Calculated properties

Au1 Ni2 Ti1 [Pmmn] by DFT (r2SCAN) -> N(E$_{F}$) including spin-orbit coupling 0.57 per eV per atom
Ba2 Bi1 Sn8 [P-1] by DFT (r2SCAN) -> N(E$_{F}$) including spin-orbit coupling 0.40 per eV per atom
As1 Co1 Ta2 [P2$_{1}$/m] by DFT (r2SCAN) -> N(E$_{F}$) including spin-orbit coupling 0.46 per eV per atom
Ir1 Nb6 Sb1 [Pm-3] by DFT (r2SCAN) -> N(E$_{F}$) including spin-orbit coupling 0.98 per eV per atom
LaSbOTe2 [P4/nmm] by r2SCAN+rVV10 -> N(E$_{F}$) including spin-orbit coupling 0.015 per eV per atom
Al1 Ir1 Li4 O6 [C2] by DFT (r2SCAN) -> N(E$_{F}$) including spin-orbit coupling 0.17 per eV per atom, E$_{coh}$ with spin-orbit coupling 4.87 eV per atom
Ta1 V1 W3 [Cmcm] by DFT (r2SCAN) -> N(E$_{F}$) including spin-orbit coupling 0.50 per eV per atom, E$_{coh}$ with spin-orbit coupling 7.05 eV per atom
Hg1 Se1 Sn1 [Cmme] by r2SCAN+rVV10 -> N(E$_{F}$) including spin-orbit coupling 0.13 per eV per atom
ZrZn2Sn [P4/mmm] by DFT (r2SCAN) -> N(E$_{F}$) including spin-orbit coupling 0.26 per eV per atom
Sc3PtC4 [Immm] by DFT (r2SCAN) -> N(E$_{F}$) including spin-orbit coupling 0.17 per eV per atom, E$_{coh}$ with spin-orbit coupling 6.54 eV per atom
Nb2 Ta4 W3 [P-3m1] by DFT (r2SCAN) -> N(E$_{F}$) including spin-orbit coupling 0.96 per eV per atom, E$_{coh}$ with spin-orbit coupling 7.34 eV per atom
Al6 Fe1 Ir5 [Cmmm] by DFT (r2SCAN) -> N(E$_{F}$) including spin-orbit coupling 0.11 per eV per atom, E$_{coh}$ with spin-orbit coupling 5.75 eV per atom
Ge3 Pt5 Sr2 [Ibam] by DFT (r2SCAN) -> N(E$_{F}$) including spin-orbit coupling 0.40 per eV per atom
Cu2 Mg2 Sn2 Sr1 [R-3m] by DFT (r2SCAN) -> N(E$_{F}$) including spin-orbit coupling 0.23 per eV per atom
S2 Te1 Y4 [R-3m] by r2SCAN+rVV10 -> N(E$_{F}$) including spin-orbit coupling 0.33 per eV per atom
PtCu5Zn6 [Cmmm] by DFT (r2SCAN) -> N(E$_{F}$) including spin-orbit coupling 0.27 per eV per atom, E$_{coh}$ with spin-orbit coupling 2.97 eV per atom
Co3Ni4Pt2 [C2/m] by DFT (r2SCAN) -> N(E$_{F}$) including spin-orbit coupling 0.89 per eV per atom, E$_{coh}$ with spin-orbit coupling 4.78 eV per atom
Ag2 La2 Pt15 [R-3m] by DFT (r2SCAN) -> N(E$_{F}$) including spin-orbit coupling 0.68 per eV per atom
Ca1 Pt3 Sn2 [P6/mmm] by DFT (r2SCAN) -> N(E$_{F}$) including spin-orbit coupling 0.62 per eV per atom
Au4 Pd1 Sr1 [F-43m] by DFT (r2SCAN) -> N(E$_{F}$) including spin-orbit coupling 0.22 per eV per atom
Au2 Ca1 Mg1 Sb2 [Pm] by DFT (r2SCAN) -> N(E$_{F}$) including spin-orbit coupling 0.06 per eV per atom
Nb12 Pt3 Ta1 [Pmmm] by DFT (r2SCAN) -> N(E$_{F}$) including spin-orbit coupling 0.93 per eV per atom, E$_{coh}$ with spin-orbit coupling 6.57 eV per atom
Ni1 Pt1 Sc1 Zr1 [F-43m] by DFT (r2SCAN) -> N(E$_{F}$) including spin-orbit coupling 0.80 per eV per atom, E$_{coh}$ with spin-orbit coupling 5.60 eV per atom
Au1 Ba2 Ir1 N1 [P4/mmm] by r2SCAN+rVV10 -> N(E$_{F}$) including spin-orbit coupling 0.37 per eV per atom